DFT results

compound & symmetry & system & theory & remark & result \\
\hline
zinc-blende CdTe & F-43m & vacancy of Cd next to a vacancy of Cd & r2SCAN & v_Cd–v_Cd(0) can rearrange into a lower defect; the host may rearrange around v_Cd–v_Cd(0); v_Cd–v_Cd can rearrange into a lower defect & binding energy (positive if they attract) (v_Cd(0) + v_Cd(0) → v_Cd–v_Cd(0)) 1.05 eV \\
TiSi2O6 & No. 15 & (1 1 0) surface plane & r2SCAN & - & surface ionization energy 7.76 eV \\
tantalum disilicide & No. 151 & Re atom occupying a Si lattice site, 1/18 substitution & PBEsol & - & substitution energy 2.45 eV \\
CsRbSn2O3 (cesium rubidium tin oxide) & No. 166 & - & r2SCAN-L & - & hole mass (harmonic mean over directions) 0.279 m_e \\
PdAl2F5 (palladium aluminum fluoride) & No. 123 & - & OFR2 & - & calculated band gap 0.00 eV \\
TaNb2C3 (tantalum niobium carbide) & No. 194 & treated as non-magnetic & r2SCAN & - & shear modulus 216 GPa; Young's modulus 530 GPa \\
LiTl2SbO6 & No. 146 & - & r2SCAN & - & mean Bader basin volume (Li) 3.3 Å³; mean Bader basin volume (Tl) 16.1 Å³; mean Bader basin volume (Sb) 9.0 Å³; mean Bader basin volume (O) 13.4 Å³ \\
Eu(OH)I & No. 12 & - & r2SCAN & - & site moments (Eu) 6.74 μB \\
Cu2CoTe3 & C2/m & - & r2SCAN & - & field gradient Vzz (Co) 1.01 ×10²¹ V/m²; field gradient's asymmetry (Co) 0.12; quadrupole coupling size (Co) 10.3 MHz; highest NQR line (Co) 2.20 MHz \\
amorphous Al65Si35 oxynitride with 37% N & - & - & r2SCAN+rVV10 & a learned potential made the glass & density 3.022 g/cm³; Young's modulus 171.349 GPa; mean coordination of the cations 4.186; mean bond length 1.788 Å; formation energy -2.366 eV/atom \\
Ag7Au3Sn intermetallic & No. 156 & - & r2SCAN & - & interband ε2 (0.5 eV) 144; interband ε2 (0.75 eV) 72; interband ε2 (1 eV) 44; interband ε2 (1.25 eV) 27; interband ε2 (1.5 eV) 20; interband ε2 (2 eV) 8.4 \\
ErCoSi2 (erbium cobalt silicide) & No. 63 & - & r2SCAN & - & interband ε2 (0.5 eV) 43; interband ε2 (0.75 eV) 33; interband ε2 (1 eV) 21; interband ε2 (1.25 eV) 16; interband ε2 (1.5 eV) 15; interband ε2 (2 eV) 10 \\
Ti5Fe4Sb4 (titanium iron antimonide) & No. 160 & - & r2SCAN & - & electrons per atom (filled shells, Sb 5p) 3.8; band centre from the Fermi level (filled shells, Sb 5p) -4.09 eV \\
Ba2Zn2Bi3 & Cmcm & - & r2SCAN+rVV10 & - & calculated band gap 0.00 eV \\
Ba6N3H2Cl & No. 164 & - & r2SCAN+rVV10 & - & formation energy -1.03 eV/atom \\
amorphous 55SiO2·25ZrO2·20TiO2 & - & - & r2SCAN+rVV10 & a learned potential made the glass & electronic dielectric constant 3.17; static dielectric constant 10.0 \\